Computed values

dimorphite (As4S3) in Pnma, orthorhombic was studied in r2SCAN+rVV10, where its unit cell volume (Z = 4) equals 741.4 Å³ and its volume per atom equals 26.48 Å³.
Within DFT-r2SCAN, monoclinic ZnInGeN3 in Cc, monoclinic is found to have a unit cell volume of 304.5 Å³ and a number of formula units Z of 4.